La₅S₄Te [Immm] by r²SCAN+rVV10 → number of 5d electrons per lanthanum atom in filled states 2.1, number of 4f electrons per lanthanum atom in filled states 0.2, DOS-weighted average of E − E_F over occupied La 4f states -2.31 eV, number of 5s electrons per tellurium atom in filled states 1.5, DOS-weighted average of E − E_F over occupied Te 5s states -12.25 eV, number of 5p electrons per tellurium atom in filled states 4.2